Compound & Symmetry & Method & Remark & Magneto-crystalline anisotropy energy per atom (positive values indicate an easy axis) [meV/atom] & Magneto-crystalline anisotropy energy (MAE) per volume (positive values favour an easy axis) [MJ/m³] \\
\hline
InPt$_{6}$Fe & No. 123 & BEEF-vdW & doubtful & -0.085 & -0.851 \\